Q: What does r2SCAN give for BaAu2O4 [I4_1/a]?
A: The compliances at 0 K (S11 + S12) is 7.55 1/TPa, the compliances at 0 K (S13) is -2.72 1/TPa and the compliances at 0 K (S33) is 6.22 1/TPa.

Task: estimate the r2SCAN result for BaZnAsF [P4/nmm].
Answer: compliances at 0 K (S11 + S12) 10.1 1/TPa, compliances at 0 K (S13) -5.03 1/TPa and compliances at 0 K (S33) 18.4 1/TPa

Q: What does r2SCAN give for BaAlGe [P-6m2]?
A: The compliances at 0 K (S11 + S12) is 8.01 1/TPa, the compliances at 0 K (S13) is -2.23 1/TPa and the compliances at 0 K (S33) is 14.6 1/TPa.